DFT results

r²SCAN predicts that ZrMn₆AlSn₅ in P-6m2 has a volume of the unit cell of 235.4 Å³ and a number of formula units Z of 1.
GGA-PBEsol predicts that antifluorite Li₂Se has a volume of the unit cell of 213.6 Å³, a number of atoms in the cell of 12 and a volume per atom of 17.80 Å³.
r²SCAN gives InAl₂NAs₂ in P3m1 a volume of the unit cell (6 atoms) of 120.8 Å³ and a volume per atom of 20.13 Å³.
r²SCAN predicts that Sr₃Cu₂Sc₂O₅S₂ in I4/mmm has a volume of the unit cell of 429.2 Å³ and a number of formula units Z of 2.